Ca₃PbO₄ (space group C2/m)
functional: MACE-MPA-0 (machine-learned potential)
unit cell volume (16 atoms): 244.2 Å³

Au₆KCs₃S₅ (space group P31m)
functional: r2SCAN+rVV10
unit cell volume: 458.7 Å³
number of atoms in the cell: 15
volume per atom: 30.58 Å³